First-principles data

We ran r²SCAN on barium pyrovanadate in C2/c, monoclinic and found that its hole self-trapping energy is 0.66 eV, its depth of the self-trapped hole's level is 1.56 eV and its depth of the level of a hole self-trapped on O is 1.56 eV.
We ran r²SCAN+rVV10 on vacancy-ordered double perovskite rubidium hexachlorozirconate and found that its hole self-trapping energy is 0.84 eV and its depth of the self-trapped hole's level is 2.59 eV.
We ran r²SCAN on YAG (yttrium aluminum garnet) in Ia$\bar{3}$d, cubic and found that its hole self-trapping energy is 0.663 eV and its depth of the self-trapped hole's level is 2.06 eV.